Co₃RhIn₄ (Im3̄m, No. 229), double counting: fixed, bands: r2scan, kelvin: 600 by r2SCAN+DMFT at 600 K with a fixed double counting => proportion of states on the magnetic ions at the poorer edge of the DMFT band gap, defined as 0 if the gap is absent or set by a broad band 0.00 %
LiBa3RuNb4O15 (Pmc21), double counting: following, bands: pbesol, kelvin: 600 by PBEsol+DMFT at 600 K => proportion of states on the magnetic ions at the poorer edge of the DMFT band gap, defined as 0 if the gap is absent or set by a broad band 0.00 %
LaFe₄Al₈ (I4/mmm, No. 139), double counting: fixed, kelvin: 600 by PBEsol+DMFT at 600 K with a fixed double counting => proportion of states on the magnetic ions at the poorer edge of the DMFT band gap, defined as 0 if the gap is absent or set by a broad band 0.00 %
BaSrHfFePN2H (P4/nmm), double counting: fixed, bands: r2scan, kelvin: 600 by r2SCAN+DMFT at 600 K with a fixed double counting => proportion of states on the magnetic ions at the poorer edge of the DMFT band gap, defined as 0 if the gap is absent or set by a broad band 0.00 %
cubic Laves phase TiCo₂, double counting: fixed, kelvin: 600 by r2SCAN+DMFT at 600 K with a fixed double counting => proportion of states on the magnetic ions at the poorer edge of the DMFT band gap, defined as 0 if the gap is absent or set by a broad band 0.00 %
Nb₅Se₈ (C2/m, No. 12) by PBEsol+DMFT at 600 K with a fixed double counting => proportion of states on the magnetic ions at the poorer edge of the DMFT band gap, defined as 0 if the gap is absent or set by a broad band 0.00 %
D019 Co₃Pt by r2SCAN+DMFT at 600 K with a fixed double counting => proportion of states on the magnetic ions at the poorer edge of the DMFT band gap, defined as 0 if the gap is absent or set by a broad band 0.00 %, DMFT lasting moment m averaged over the Co sites 0.84 Bohr magnetons
Sc3Ni4Pd8In (I4/mmm), double counting: fixed, kelvin: 600 by PBEsol+DMFT at 600 K with a fixed double counting => proportion of states on the magnetic ions at the poorer edge of the DMFT band gap, defined as 0 if the gap is absent or set by a broad band 0.00 %
orthorhombic SmNiO₃ by PBEsol+DMFT at 600 K (remark: 4f levels left out) => proportion of states on the magnetic ions at the poorer edge of the DMFT band gap, defined as 0 if the gap is absent or set by a broad band 0.00 %
Ni3CdN (Pm-3m) by PBEsol+DMFT at 600 K with a fixed double counting => proportion of states on the magnetic ions at the poorer edge of the DMFT band gap, defined as 0 if the gap is absent or set by a broad band 0.00 %
Mn₂NbSi (Fm3̄m, No. 225) by PBEsol+DMFT at 600 K with a fixed double counting => proportion of states on the magnetic ions at the poorer edge of the DMFT band gap, defined as 0 if the gap is absent or set by a broad band 0.00 %
Ni18GaO38 (R-3), double counting: following, bands: r2scan, kelvin: 600 by r2SCAN+DMFT at 600 K => proportion of states on the magnetic ions at the poorer edge of the DMFT band gap, defined as 0 if the gap is absent or set by a broad band 0.00 %
CoTcO₃ (R3̄, No. 148), double counting: following, kelvin: 600 by r2SCAN+DMFT at 600 K => proportion of states on the magnetic ions at the poorer edge of the DMFT band gap, defined as 0 if the gap is absent or set by a broad band 59 %
RuO2 (P42/mnm), double counting: following, bands: pbesol, kelvin: 600 by PBEsol+DMFT at 600 K with no U on the anions => proportion of states on the magnetic ions at the poorer edge of the DMFT band gap, defined as 0 if the gap is absent or set by a broad band 0.00 %
Na2MnO4 (Cmcm), double counting: following, bands: pbesol, kelvin: 600 by PBEsol+DMFT at 600 K => proportion of states on the magnetic ions at the poorer edge of the DMFT band gap, defined as 0 if the gap is absent or set by a broad band 0.00 %
Ta₆Fe₁₆Ge₇ (Fm3̄m, No. 225) by r2SCAN+DMFT at 600 K with a fixed double counting => proportion of states on the magnetic ions at the poorer edge of the DMFT band gap, defined as 0 if the gap is absent or set by a broad band 0.00 %
MnFeB2 (Amm2), double counting: fixed, bands: pbesol, kelvin: 300 by PBEsol+DMFT at 300 K with a fixed double counting => proportion of states on the magnetic ions at the poorer edge of the DMFT band gap, defined as 0 if the gap is absent or set by a broad band 0.00 %
LiNbFe₂SiP (P4/nmm, No. 129), double counting: fixed, bands: r2scan, kelvin: 600 by r2SCAN+DMFT at 600 K with a fixed double counting => proportion of states on the magnetic ions at the poorer edge of the DMFT band gap, defined as 0 if the gap is absent or set by a broad band 0.00 %
Ti₇Mn₄Co₄Ga (P4̄3m, No. 215), double counting: fixed, bands: pbesol, kelvin: 600 by PBEsol+DMFT at 600 K with a fixed double counting => proportion of states on the magnetic ions at the poorer edge of the DMFT band gap, defined as 0 if the gap is absent or set by a broad band 0.00 %
MnGa₄ (Im3̄m, No. 229) by r2SCAN+DMFT at 600 K with a fixed double counting => proportion of states on the magnetic ions at the poorer edge of the DMFT band gap, defined as 0 if the gap is absent or set by a broad band 0.00 %
CaNi₂H₂ (I4/mmm, No. 139), u: 5.0, double counting: fixed, bands: pbesol, kelvin: 600 by PBEsol+DMFT at 600 K with U = 5 eV and a fixed double counting => proportion of states on the magnetic ions at the poorer edge of the DMFT band gap, defined as 0 if the gap is absent or set by a broad band 0.00 %
Lu₂MoFe₃ (R3̄m, No. 166), double counting: fixed, bands: r2scan, kelvin: 600 by r2SCAN+DMFT at 600 K with a fixed double counting => proportion of states on the magnetic ions at the poorer edge of the DMFT band gap, defined as 0 if the gap is absent or set by a broad band 0.00 %
CaCu5-type LaNi5 (P6/mmm), double counting: fixed, kelvin: 600 by PBEsol+DMFT at 600 K with a fixed double counting => proportion of states on the magnetic ions at the poorer edge of the DMFT band gap, defined as 0 if the gap is absent or set by a broad band 0.00 %
CoTe (P6₃/mmc, No. 194), double counting: fixed, kelvin: 600 by PBEsol+DMFT at 600 K with a fixed double counting => proportion of states on the magnetic ions at the poorer edge of the DMFT band gap, defined as 0 if the gap is absent or set by a broad band 0.00 %, DMFT lasting moment m averaged over the Co sites 0.70 Bohr magnetons